trigonal RuVGe (P-3m1, No. 164) by r²SCAN => ε′(633 nm) 6.8, imaginary relative permittivity (2nk) at 633 nm 26
MnRuAl2 (P4/mmm) by r²SCAN => ε′(633 nm) 6.5, imaginary relative permittivity (2nk) at 633 nm 20
tetragonal InCuLa$_2$ (P4/mmm, No. 123) by r²SCAN => ε′(633 nm) -1.5, imaginary relative permittivity (2nk) at 633 nm 23
Ta4GeP (P4/mcc) by r²SCAN => ε′(633 nm) 5.4, imaginary relative permittivity (2nk) at 633 nm 23
Zr3RuGa3 (C2/m) by r²SCAN => ε′(633 nm) 0.69, imaginary relative permittivity (2nk) at 633 nm 18
La2Ru (Pnma) by r²SCAN => ε′(633 nm) 2.9, imaginary relative permittivity (2nk) at 633 nm 22
trigonal BiCu$_3$ (P-3m1, No. 164) by r2SCAN+rVV10 => ε′(633 nm) -16, imaginary relative permittivity (2nk) at 633 nm 13
rhombohedral Al$_2$Au$_4$AgMg (R-3m, No. 166) by r²SCAN => ε′(633 nm) -14, imaginary relative permittivity (2nk) at 633 nm 21
tetragonal NiLaCN (P4/nmm, No. 129) by r²SCAN => ε′(633 nm) 5.2, imaginary relative permittivity (2nk) at 633 nm 5.2
MgPd2CuGa2 (P-3m1) by r²SCAN => ε′(633 nm) -5.7, imaginary relative permittivity (2nk) at 633 nm 7.4
orthorhombic Zn$_2$Ag$_5$Sc (Amm2, No. 38) by r²SCAN => ε′(633 nm) -8.0, imaginary relative permittivity (2nk) at 633 nm 14
CoInSn (F-43m) by r²SCAN => ε′(633 nm) -1.6, imaginary relative permittivity (2nk) at 633 nm 18
Mg5Pd6P (Cmmm) by r²SCAN => ε′(633 nm) -6.7, imaginary relative permittivity (2nk) at 633 nm 11
orthorhombic Ag$_3$Cu$_2$Pd$_2$ (Cmmm, No. 65) by r²SCAN => ε′(633 nm) -8.8, imaginary relative permittivity (2nk) at 633 nm 14
TaNiIr (P63/mmc) by r²SCAN => ε′(633 nm) 7.3, imaginary relative permittivity (2nk) at 633 nm 18
tetragonal Ag$_3$YLa$_2$ (P4/mmm, No. 123) by r²SCAN => ε′(633 nm) -4.5, imaginary relative permittivity (2nk) at 633 nm 9.4